[r2SCAN meta-GGA] LaAuGa3 (I-4m2): electrons per atom (filled shells, La 5d) = 2.1, band centre from the Fermi level (filled shells, La 5d) = -2.45 eV, electrons per atom (filled shells, La 4f) = 0.2, band centre from the Fermi level (filled shells, La 4f) = -1.75 eV, electrons per atom (filled shells, Au 5d) = 9.5, band centre from the Fermi level (filled shells, Au 5d) = -5.13 eV
[r2SCAN meta-GGA] LaAu2In (P63/mmc): electrons per atom (filled shells, La 5d) = 2.2, band centre from the Fermi level (filled shells, La 5d) = -2.79 eV, electrons per atom (filled shells, La 4f) = 0.2, band centre from the Fermi level (filled shells, La 4f) = -2.34 eV, electrons per atom (filled shells, Au 5d) = 9.6, band centre from the Fermi level (filled shells, Au 5d) = -4.78 eV
[r2SCAN meta-GGA] Li2PbGeS4 (I-42m): electrons per atom (filled shells, S 3p) = 4.8, band centre from the valence band top (filled shells, S 3p) = -1.92 eV
[r2SCAN+U] AgNiP4O12 (C2/c): electrons per atom (filled shells, Ag 4d) = 9.3, band centre from the valence band top (filled shells, Ag 4d) = -2.31 eV, electrons per atom (filled shells, Ni 3d) = 8.2, band centre from the valence band top (filled shells, Ni 3d) = -2.08 eV, electrons per atom (filled shells, P 3p) = 1.1, band centre from the valence band top (filled shells, P 3p) = -6.27 eV
[r2SCAN meta-GGA] Ba2In3Sn4 (Cmce): electrons per atom (filled shells, Sn 5s) = 1.5, band centre from the Fermi level (filled shells, Sn 5s) = -6.86 eV, electrons per atom (filled shells, Sn 5p) = 2.9, band centre from the Fermi level (filled shells, Sn 5p) = -2.22 eV
[r2SCAN meta-GGA] Ni2NbIn (Fm-3m): electrons per atom (filled shells, In 5p) = 2.6, band centre from the Fermi level (filled shells, In 5p) = -3.57 eV
[r2SCAN meta-GGA] CoNi2Pt (I4/mmm): electrons per atom (filled shells, Co 3d) = 7.7, band centre from the Fermi level (filled shells, Co 3d) = -2.70 eV, electrons per atom (filled shells, Ni 3d) = 8.8, band centre from the Fermi level (filled shells, Ni 3d) = -2.28 eV, electrons per atom (filled shells, Pt 5d) = 9.0, band centre from the Fermi level (filled shells, Pt 5d) = -4.15 eV
[r2SCAN meta-GGA] Nb2Ni3S8 (Pbam): electrons per atom (filled shells, Ni 3d) = 8.6, band centre from the valence band top (filled shells, Ni 3d) = -2.04 eV, electrons per atom (filled shells, Nb 4d) = 4.0, electrons per atom (filled shells, S 3p) = 4.4, band centre from the valence band top (filled shells, S 3p) = -3.23 eV
[r2SCAN+rVV10] Cs2ZnSiS4 (Fddd): electrons per atom (filled shells, Cs 5p) = 6.0, band centre from the valence band top (filled shells, Cs 5p) = -7.74 eV, electrons per atom (filled shells, Zn 3d) = 10, band centre from the valence band top (filled shells, Zn 3d) = -5.86 eV, electrons per atom (filled shells, Si 3p) = 2.2, electrons per atom (filled shells, S 3p) = 5.0
[r2SCAN meta-GGA] YAu2Zn (Fm-3m): electrons per atom (filled shells, Y 4d) = 2.5, band centre from the Fermi level (filled shells, Y 4d) = -3.01 eV, electrons per atom (filled shells, Au 5d) = 9.6, band centre from the Fermi level (filled shells, Au 5d) = -4.88 eV, electrons per atom (filled shells, Zn 3d) = 10, band centre from the Fermi level (filled shells, Zn 3d) = -7.44 eV
[r2SCAN meta-GGA] Pd2OF2 (I41/amd): electrons per atom (filled shells, Pd 4d) = 8.5, band centre from the valence band top (filled shells, Pd 4d) = -1.60 eV, electrons per atom (filled shells, O 2p) = 4.8, band centre from the valence band top (filled shells, O 2p) = -5.22 eV, electrons per atom (filled shells, F 2p) = 5.6, band centre from the valence band top (filled shells, F 2p) = -4.52 eV
[r2SCAN meta-GGA] Ti3Mo2Ga (Cmmm): electrons per atom (filled shells, Ga 4p) = 2.6, band centre from the Fermi level (filled shells, Ga 4p) = -2.54 eV
[r2SCAN meta-GGA] LaPdGa (P-62m): electrons per atom (filled shells, La 5d) = 2.1, band centre from the Fermi level (filled shells, La 5d) = -2.34 eV, electrons per atom (filled shells, La 4f) = 0.2, band centre from the Fermi level (filled shells, La 4f) = -1.87 eV, electrons per atom (filled shells, Pd 4d) = 9.2, band centre from the Fermi level (filled shells, Pd 4d) = -3.49 eV
[r2SCAN meta-GGA] MgAg8Ga6 (R-3): electrons per atom (filled shells, Ag 4d) = 9.8, band centre from the Fermi level (filled shells, Ag 4d) = -5.22 eV, electrons per atom (filled shells, Ga 4s) = 1.3, band centre from the Fermi level (filled shells, Ga 4s) = -6.03 eV, electrons per atom (filled shells, Ga 4p) = 2.3, band centre from the Fermi level (filled shells, Ga 4p) = -3.55 eV
[r2SCAN+rVV10] In5GaCl8 (F-43m): electrons per atom (filled shells, In 5s) = 1.9, band centre from the valence band top (filled shells, In 5s) = -2.06 eV, electrons per atom (filled shells, In 5p) = 0.8, electrons per atom (filled shells, Ga 4s) = 0.9, band centre from the valence band top (filled shells, Ga 4s) = -9.44 eV, electrons per atom (filled shells, Ga 4p) = 1.5
[r2SCAN+U+rVV10] InCrF4 (C2/m): electrons per atom (filled shells, In 5s) = 1.7, band centre from the valence band top (filled shells, In 5s) = -2.44 eV, electrons per atom (filled shells, In 5p) = 0.6, band centre from the valence band top (filled shells, In 5p) = -4.08 eV, electrons per atom (filled shells, Cr 3d) = 3.9, band centre from the valence band top (filled shells, Cr 3d) = -4.57 eV
[r2SCAN meta-GGA] Hf3NiAl3Si2 (P-62m): electrons per atom (filled shells, Si 3p) = 3.0, band centre from the Fermi level (filled shells, Si 3p) = -3.84 eV
[r2SCAN meta-GGA] Ca10AlTi8NbSi10O50 (P-1): electrons per atom (filled shells, Si 3p) = 0.9, band centre from the valence band top (filled shells, Si 3p) = -4.10 eV, electrons per atom (filled shells, O 2p) = 5.1, band centre from the valence band top (filled shells, O 2p) = -2.36 eV
[r2SCAN+rVV10] SrCa3Te4 (Cmmm): electrons per atom (filled shells, Te 5s) = 1.8, band centre from the valence band top (filled shells, Te 5s) = -10.00 eV, electrons per atom (filled shells, Te 5p) = 5.4, band centre from the valence band top (filled shells, Te 5p) = -1.57 eV
[r2SCAN meta-GGA] Ba3In2MoO9 (P-3m1): electrons per atom (filled shells, Mo 4d) = 3.4, band centre from the valence band top (filled shells, Mo 4d) = -4.72 eV, electrons per atom (filled shells, O 2p) = 5.0, band centre from the valence band top (filled shells, O 2p) = -2.21 eV
[r2SCAN meta-GGA] Mg3HfPd12 (P4/mmm): electrons per atom (filled shells, Hf 5d) = 2.7, band centre from the Fermi level (filled shells, Hf 5d) = -3.17 eV, electrons per atom (filled shells, Pd 4d) = 9.4, band centre from the Fermi level (filled shells, Pd 4d) = -2.67 eV
[r2SCAN meta-GGA] SrGeIrO5 (C2/c): electrons per atom (filled shells, Ge 4s) = 0.5, band centre from the Fermi level (filled shells, Ge 4s) = -8.99 eV, electrons per atom (filled shells, Ge 4p) = 1.0, band centre from the Fermi level (filled shells, Ge 4p) = -5.93 eV, electrons per atom (filled shells, Ir 5d) = 6.7, band centre from the Fermi level (filled shells, Ir 5d) = -3.39 eV
[r2SCAN+rVV10] C12H18IN (P21): electrons per atom (filled shells, I 5p) = 5.7, band centre from the valence band top (filled shells, I 5p) = -0.12 eV
[r2SCAN+rVV10] C8H8N18O8 (P-1): electrons per atom (filled shells, C 2p) = 1.9, band centre from the valence band top (filled shells, C 2p) = -6.00 eV, electrons per atom (filled shells, H 1s) = 0.5, band centre from the valence band top (filled shells, H 1s) = -8.32 eV, electrons per atom (filled shells, O 2p) = 4.3, band centre from the valence band top (filled shells, O 2p) = -3.95 eV
[r2SCAN meta-GGA] NiTeSe2 (R-3m): electrons per atom (filled shells, Ni 3d) = 8.6, band centre from the Fermi level (filled shells, Ni 3d) = -2.50 eV, electrons per atom (filled shells, Te 5s) = 2.0, band centre from the Fermi level (filled shells, Te 5s) = -11.06 eV, electrons per atom (filled shells, Te 5p) = 3.8, band centre from the Fermi level (filled shells, Te 5p) = -2.79 eV
[r2SCAN meta-GGA] Gd3MgPdCd2Ga2 (Amm2): electrons per atom (filled shells, Gd 5d) = 2.2, band centre from the Fermi level (filled shells, Gd 5d) = -1.80 eV, electrons per atom (filled shells, Gd 4f) = 7.0, band centre from the Fermi level (filled shells, Gd 4f) = -5.38 eV, electrons per atom (filled shells, Pd 4d) = 9.5, band centre from the Fermi level (filled shells, Pd 4d) = -3.10 eV
[r2SCAN meta-GGA] La2GeSi (Cmc21): electrons per atom (filled shells, La 5d) = 2.2, band centre from the Fermi level (filled shells, La 5d) = -1.92 eV, electrons per atom (filled shells, La 4f) = 0.1, band centre from the Fermi level (filled shells, La 4f) = -1.53 eV, electrons per atom (filled shells, Ge 4s) = 1.3, band centre from the Fermi level (filled shells, Ge 4s) = -8.42 eV
[r2SCAN+rVV10] RbKAsCl6 (P312): electrons per atom (filled shells, As 4p) = 2.3, electrons per atom (filled shells, Cl 3p) = 5.5, band centre from the valence band top (filled shells, Cl 3p) = -2.05 eV
[r2SCAN meta-GGA] YScIn2 (Fm-3m): electrons per atom (filled shells, In 5p) = 2.3, band centre from the Fermi level (filled shells, In 5p) = -2.50 eV
[r2SCAN meta-GGA] Ba5Si2Bi (I4/mcm): electrons per atom (filled shells, Bi 6p) = 4.9, band centre from the Fermi level (filled shells, Bi 6p) = -2.09 eV
[r2SCAN meta-GGA] ScCoRhGa (F-43m): electrons per atom (filled shells, Sc 3d) = 1.9, band centre from the Fermi level (filled shells, Sc 3d) = -2.41 eV, electrons per atom (filled shells, Co 3d) = 7.9, band centre from the Fermi level (filled shells, Co 3d) = -1.61 eV, electrons per atom (filled shells, Rh 4d) = 8.4, band centre from the Fermi level (filled shells, Rh 4d) = -2.76 eV
[r2SCAN+rVV10] C7H8ClNO3S (Cc): electrons per atom (filled shells, N 2p) = 3.9, band centre from the valence band top (filled shells, N 2p) = -7.10 eV, electrons per atom (filled shells, S 3p) = 1.4, band centre from the valence band top (filled shells, S 3p) = -6.16 eV, electrons per atom (filled shells, Cl 3p) = 5.1, band centre from the valence band top (filled shells, Cl 3p) = -2.87 eV